{"compound": "tetragonal FeCuZn₆ intermetallic", "space_group": "P4/mmm, No. 123", "method": "r2SCAN", "remark": "not the ground state", "unit cell volume [Å³]": 105.0, "number of formula units Z": 1}
{"compound": "orthorhombic lanthanum lead arsenide (La₅Pb₂As)", "space_group": "Pbam, No. 55", "method": "r2SCAN+rVV10", "unit cell volume (16 atoms) [Å³]": 534.6, "volume per atom [Å³]": 33.41}
{"compound": "tetragonal LaCuOS", "space_group": "P4/nmm, No. 129", "method": "PBEsol", "conventional cell volume [Å³]": 129.7, "number of formula units Z": 2}
{"compound": "cubic Li₂AuGa intermetallic", "space_group": "F-43m, No. 216", "method": "PBEsol", "cell volume V [Å³]": 235.1, "number of atoms in the cell": 16}
{"compound": "tetragonal rubidium barium copper telluride (RbBaCu₂Te₄)", "space_group": "P4mm, No. 99", "method": "r2SCAN", "cell volume V [Å³]": 244.2, "number of atoms in the cell": 8}
{"compound": "Sn3Bi6SbAs2", "space_group": "C2/m", "method": "vdW-DF2", "cell volume V (24 atoms) [Å³]": 832.4}
{"compound": "SrCu2In5", "space_group": "C2/m", "method": "PBEsol", "cell volume V [Å³]": 358.4, "number of formula units Z": 2}
{"compound": "Zr2SbS", "space_group": "R3m", "method": "r2SCAN", "volume of the conventional unit cell (hexagonal axes, Z = 3) [Å³]": 250.9}
{"compound": "rock-salt GeSe", "space_group": "Fm-3m, No. 225", "method": "SevenNet-0 (machine-learned potential)", "volume of the unit cell [Å³]": 185.3, "number of formula units Z": 4}
{"compound": "tetragonal nickel platinum silicide (Ni₅Pt₃Si₄)", "space_group": "I-42m, No. 121", "method": "r2SCAN+rVV10", "unit cell volume [Å³]": 319.7, "number of formula units Z": 2}
{"compound": "monoclinic IrH₂Cl₆", "space_group": "C2/c, No. 15", "method": "r2SCAN+rVV10", "unit-cell volume (36 atoms) [Å³]": 769.3}
{"compound": "WSSe", "space_group": "P3m1", "method": "rev-vdW-DF2", "unit cell volume (12 atoms) [Å³]": 233.6}
{"compound": "orthorhombic In₃AlAs₃Sb", "space_group": "Pmm2, No. 25", "method": "BLYP", "volume of the unit cell [Å³]": 253.8, "number of formula units Z": 1}
{"compound": "Sc4PdGaAl2", "space_group": "R-3m", "method": "r2SCAN", "cell volume (hexagonal axes) [Å³]": 454.1, "number of formula units Z": 3, "volume per atom [Å³]": 18.92}
{"compound": "rhombohedral magnesium cadmium mercury telluride (MgCd₂Hg₂Te₅)", "space_group": "R3m, No. 160", "method": "PET-OMat-S+D3(BJ) (machine-learned potential)", "volume of the conventional unit cell (hexagonal axes) [Å³]": 1036, "number of atoms in the cell": 30}
{"compound": "tetragonal yttrium platinum phosphide (YPt₃P)", "space_group": "P4mm, No. 99", "method": "PET-MAD-S 1.6 (machine-learned potential)", "unit cell volume (Z = 1) [Å³]": 87.45, "volume per atom [Å³]": 17.49}